Simulation summary

When LiWO2 (space group P-1) is calculated with DFT-r2SCAN, the ρ_calc is 9.95 g/cm³, the E_hull (compound itself excluded from the hull) is 164 meV per atom and the cohesive energy of the solid is 5.76 eV atom⁻¹.
We ran r²SCAN+rVV10 on KBaSb2O6 (space group Fm-3m) and found that its net spin moment is 0.00 μB per atom.
When KTl2TaSe4 (space group I-42m) is calculated with r²SCAN+rVV10, the ΔEf is -0.89 eV atom⁻¹.
When Sc4NiTe2 (space group I4/mcm) is calculated with DFT-PBE, the net spin moment is 0.05 μB per atom.
We ran DFT-PBE on Cs2BaEuBr6 (space group P2_1/c) and found that its ρ_calc is 3.89 g/cm³, its E_hull (compound itself excluded from the hull) is 9 meV per atom and its cohesive energy of the solid is 3.38 eV atom⁻¹.
We ran DFT-PBEsol on full-Heusler LiPd2Ge (remark: without LO-TO splitting) and found that its highest-frequency Γ mode without LO–TO splitting is 407 cm-1.
When CaGa2O4 (space group Fd-3m) is calculated with DFT-r2SCAN, the net spin moment is 0.00 μB per atom.
When Na7InS3 (space group I4/mmm) (wavelength: 633, thickness: 10) is calculated with PBEsol, from the optical spectrum, the Drude plasma energy ħω_p is 3.02 eV.